Computed values

- Ni2Pd4Co3In3 (space group P3m1): rSCAN (remark: another spin order may be lower) magnetic moment per formula unit 6.27 μB
- Al2SnO5 (space group Pbam): r2SCAN meta-GGA net magnetic moment 0.00 μB per formula unit
- Ba4FeRh2O9 (space group P321): r2SCAN+U magnetic moment 2.00 μB/formula unit
- HfFeGe (space group I4/mmm): PBEsol+SOC magnetic moment 1.56 μB per formula unit
- HfTa2Te6 (space group C2/m): optB86b-vdW magnetic moment 0.00 μB per formula unit
- ThCuTl (space group P63mc): r2SCAN meta-GGA total magnetic moment 0.00 μB per formula unit
- CaMnCl6 (space group R-3): SCAN+rVV10 (remark: another spin order may be lower) net moment per formula unit 3.00 μB
- K2SnS3 (space group Cmc21): r2SCAN meta-GGA total magnetic moment 0.00 μB/formula unit